r²SCAN run on In2WO6 (indium tungsten oxide) (space group P2_12_12_1) finished: self-trapped electron level depth = 1.02 eV, stabilization energy due to electron self-trapping = 0.32 eV, W-centered electron polaron level depth = 1.02 eV